First-principles data

We ran r2SCAN+rVV10 on rhombohedral Cd3SnCl8 [R-3m] and found that its in-plane (ab) hole effective mass is 2.0 m0 and its m*h,∥c is 4.1 m0. When tetragonal YAu2Al2 [I4/mmm] is calculated with r2SCAN, the ΔEf is -0.8 eV atom⁻¹. We ran r2SCAN on Hf4Rh2In5 [P2/m] and found that its unscreened Drude ħω_p is 3.45 eV, its lowest of the three principal unscreened plasma energies is 2.17 eV, its lowest plasmon frequency is 13.50 eV, its −ε′/ε″ (633 nm) is 0.07, its solar absorptance of an opaque sample is 42 % and its visible transmittance T_vis at a film thickness of 10 nm is 23 %. We ran r2SCAN on monoclinic Sr5CaGa4As8 [C2] and found that its ΔEf is -1.1 eV atom⁻¹.